PBEsol predicts that B1 C1 Co4 Sc2 Si2 (space group Amm2) has a conventional cell volume of 223.4 Å³ and a number of formula units Z of 2.
MACE-MPA-0 (machine-learned potential) predicts that Hf1 Si1 Ta1 (space group Pnma) has a unit cell volume of 209.4 Å³ and a number of atoms in the cell of 12.
LDA predicts that Hf1 Mg1 O5 Si1 (space group C2/c) has a unit cell volume of 396.8 Å³, a number of atoms in the cell of 32 and a volume per atom of 12.40 Å³.
MACE-MPA-0 (machine-learned potential) predicts that Br6 Cs2 Mn1 Sr1 (space group Fm-3m) has a unit cell volume (40 atoms) of 1505 Å³.
PBE predicts that Cd1 Mg1 O4 Zn2 (space group P3m1) has a unit-cell volume of 107.3 Å³, a number of formula units Z of 1 and a volume per atom of 13.41 Å³.
PBEsol gives SrBe2PAs (space group I4mm) a unit-cell volume (10 atoms) of 172.0 Å³.
r²SCAN gives Fe1 Pt1 Sb6 (space group C2/m) a cell volume (32 atoms) of 788.8 Å³.
BEEF-vdW gives cubic pyrochlore Cd2Re2O7 a cell volume (Z = 8) of 1122 Å³ and a volume per atom of 12.75 Å³.
r²SCAN gives Al4 V3 (space group Immm) a volume of the unit cell of 200.5 Å³ and a number of formula units Z of 2.
r2SCAN+rVV10 gives Cd1 Na2 Se2 (space group Cmc2_1) a volume of the unit cell (Z = 4) of 492.8 Å³.
HSE06 gives Au1 Pt4 (space group R-3m) a cell volume V (hexagonal axes, 15 atoms) of 233.7 Å³.
r²SCAN gives Nb1 Rh2 Ta5 (space group P-4m2) a volume of the conventional unit cell of 135.8 Å³ and a number of formula units Z of 1.
rev-vdW-DF2 predicts that Zr4Se3Te5 (space group Pm) has a unit cell volume of 338.9 Å³ and a number of formula units Z of 1.
PBEsol gives Ag3 Mg2 Y1 (space group P4/mmm) a unit cell volume of 116.6 Å³, a number of atoms in the cell of 6 and a volume per atom of 19.43 Å³.
r2SCAN+rVV10 gives Ag1 Am1 Cl6 Fr2 (space group Fm-3m) a conventional cell volume (40 atoms) of 1253 Å³.
PBEsol gives As2 Lu1 Na1 O7 (space group C2) a unit cell volume of 308.0 Å³, a number of atoms in the cell of 22 and a volume per atom of 14.00 Å³.
PBEsol predicts that Ba2 S6 Sc2 Sr1 (space group I4mm) has a unit cell volume (Z = 2) of 580.6 Å³.
PET-OMAD-S (machine-learned potential) gives Al1 As2 In3 N2 (space group Pmm2) a unit-cell volume (8 atoms) of 157.0 Å³.
revTPSS gives antimony sesquioxide (space group P-3m1) a unit cell volume of 69.42 Å³ and a number of formula units Z of 1.
PBE gives C2 Na2 Pt1 (space group P-3m1) a unit cell volume of 93.95 Å³ and a number of atoms in the cell of 5.
PBEsol predicts that Co2 Ge2 Ni1 (space group P4/mbm) has a volume of the unit cell of 119.1 Å³ and a number of atoms in the cell of 10.
r²SCAN predicts that K3Cu3P2 (space group R-3m) has a cell volume V (hexagonal axes) of 554.9 Å³, a number of atoms in the cell of 24 and a volume per atom of 23.12 Å³.
GAM gives Cd1 Hf1 Ta1 (space group P4/nmm) a unit-cell volume of 125.6 Å³, a number of atoms in the cell of 6 and a volume per atom of 20.94 Å³.
PBE predicts that SnSe (space group Pm-3m) has a unit cell volume of 49.49 Å³ and a number of atoms in the cell of 2.
BLYP+D3 gives K2NaLaF6 (space group P4/mbm) a conventional cell volume of 376.9 Å³ and a number of atoms in the cell of 20.
r2SCAN+rVV10 predicts that Te5 V1 (space group Cmcm) has a cell volume of 758.5 Å³ and a number of formula units Z of 4.
PBE+U predicts that F4 Li4 Ni3 O3 (space group I4/mmm) has a unit-cell volume of 249.2 Å³ and a number of atoms in the cell of 28.
WC predicts that NaRhO2 (space group R-3m) has a conventional cell volume (hexagonal axes, 12 atoms) of 160.4 Å³.
PET-MAD-S 1.6 (machine-learned potential) predicts that Cd4S3Te (space group Cm) has a cell volume (16 atoms) of 441.2 Å³ and a volume per atom of 27.58 Å³.
r²SCAN predicts that ordered CaI0.75Cl1.25 (space group R3) has a unit cell volume (hexagonal axes, 36 atoms) of 1094 Å³.
PET-OMat-S (machine-learned potential) predicts that Al3 Mo3 Nb1 Ti1 (space group Pmm2) has a unit cell volume of 127.5 Å³, a number of atoms in the cell of 8 and a volume per atom of 15.94 Å³.
r²SCAN gives Na2ThAu2Se4 (space group C2/m) a unit cell volume of 443.9 Å³, a number of atoms in the cell of 18 and a volume per atom of 24.66 Å³.